Computed values

* Sc2SeS in P4/mmm: r2SCAN cell volume V 76.16 Å³, number of formula units Z 1
* HfCrAs in P$\bar{6}$2m: PBEsol cell volume V 135.4 Å³, number of atoms in the cell 9, volume per atom 15.05 Å³
* NiPbC in F$\bar{4}$3m: PBEsol cell volume V 182.7 Å³, number of atoms in the cell 12, volume per atom 15.22 Å³
* tantalum digermanide in I4/mcm: AM05 cell volume V 211.6 Å³, number of atoms in the cell 12
* VMgAs in Fmm2: PBEsol cell volume V 602.1 Å³, number of formula units Z 12
* Ni$_{6}$Ag$_{2}$BiSb in Pmm2: PBEsol cell volume V 151.5 Å³, number of formula units Z 1
* Ca3MgTe4 in Cmmm: r2SCAN cell volume V (16 atoms) 495.4 Å³, volume per atom 30.96 Å³
* AgScSeTe in R3m: PBEsol cell volume V (hexagonal axes, Z = 3) 291.1 Å³, volume per atom 24.26 Å³
* Sn$_{2}$PtS$_{6}$ in C2/m: HSE06+D3 cell volume V (Z = 2) 395.1 Å³, volume per atom 21.95 Å³
* V$_{2}$Pt$_{3}$ in I4/mmm: PET-OMAD-S (machine-learned potential) cell volume V (10 atoms) 140.0 Å³, volume per atom 14.00 Å³
* K$_{2}$Zn$_{3}$AcF$_{12}$ in R$\bar{3}$m: r2SCAN cell volume V (hexagonal axes) 804.1 Å³, number of formula units Z 3
* SnSiO$_{4}$ in Cmmm: CHGNet 0.3.0 (machine-learned potential) cell volume V 121.8 Å³, number of formula units Z 2, volume per atom 10.15 Å³